According to r2SCAN+DMFT at 600 K with a fixed double counting, MoVTi3 (R3m) (double counting: fixed, bands: r2scan, kelvin: 600) has a magnetic-ion contribution to the states at the poorer edge of the DMFT gap (0 if there is no gap or a wide band sets it) of 0.00 % and an electronic heat capacity coefficient by DMFT of 20.90 mJ/(mol K²).
At the r2SCAN meta-GGA level, Pd4Ni (I4/mmm) shows a formation energy relative to the convex hull of 2 meV atom⁻¹, a cohesive energy E_c of 4.23 eV atom⁻¹, a total density of states (TDOS) at E_F of 0.95 per eV per atom, a bare Sommerfeld coefficient of 11.20 mJ/(mol K²) and a density ρ of 11.36 g/cm³.
According to PBEsol+DMFT, Ni2BaAs2 (P-3m1) has a γ_el of 8.670 mJ/(mol K²).
At the r2SCAN meta-GGA level, In5MgLa6 (Cmmm) shows a formation energy relative to the convex hull of 26 meV atom⁻¹, a cohesive energy E_c of 3.67 eV atom⁻¹, a total density of states (TDOS) at E_F of 0.62 per eV per atom, a bare Sommerfeld coefficient of 17.6 mJ/(mol K²) and a density ρ of 6.37 g/cm³.
According to r2SCAN meta-GGA, In2Au3Ca (P6/mmm) has a formation energy relative to the convex hull of 154 meV atom⁻¹, a cohesive energy E_c of 3.27 eV atom⁻¹, a total density of states (TDOS) at E_F of 0.33 per eV per atom, a bare Sommerfeld coefficient of 4.62 mJ/(mol K²), a density ρ of 10.64 g/cm³ and a DFT+SOC formation energy of -0.420 eV atom⁻¹.
According to r2SCAN+rVV10, ZnH2Cl2 (P4_2/mmc) (remark: At 298 K the displacement of H is too large for harmonic theory to hold) has a heat capacity C_v at 50 K of 30.5 J/(mol K), a heat capacity C_v at 100 K of 65.5 J/(mol K), a heat capacity C_v at 200 K of 97.5 J/(mol K), a heat capacity C_v at 298 K of 107.5 J/(mol K), a heat capacity C_v at 600 K of 114.0 J/(mol K) and a heat capacity C_v at 1000 K of 116.0 J/(mol K).
At the r2SCAN+rVV10 level, amorphous 58.8PbO–17.6Bi2O3–23.5BaO (mol%) (remark: a learned potential made the glass) shows a vibrational entropy at 300 K of 4.07 k_B per atom and a zero-point vibrational energy of 42.0 meV atom⁻¹.
At the PBEsol+DMFT level, RhCo8 (I4/mmm) shows a γ_el of 96.66 mJ/(mol K²).